Calculated properties

NiRh3 in Pmmm
functional: r²SCAN
paramagnetic Curie temperature θ_p: 241 K

Sc3AsS2 in Immm
functional: r²SCAN
T_c (μ* = 0.10): 1.3 K
T_c (μ* = 0.16): 0.23 K

NiIn₂ in Fm3̄m
functional: r²SCAN
largest normal-mode wavenumber at the simulation cell's Brillouin-zone center: 194.8 cm-1

NiCaWP metallic glass (atomic ratio Ni:Ca:W:P = 67:16:5:12)
functional: r²SCAN
remark: a learned potential made the glass; this method failed its lab check
total thermal conductivity (T = 600 K): 8.61 W/(m K)